t-zirconium oxide, temperature: 300, grain: 20
functional: Boltzmann equation in r2SCAN
r2SCAN BTE lattice thermal conductivity at 300 K, averaged over x, y and z: 5.53 W m⁻¹ K⁻¹
κL (r2SCAN, T = 300 K, grain size 20 nm): 4.0 W m⁻¹ K⁻¹
experiment: thermal conductivity = 2.5 W/(m K) (tetragonal, ceramic, 293 K, Y2O3-stabilised (Y-TZP))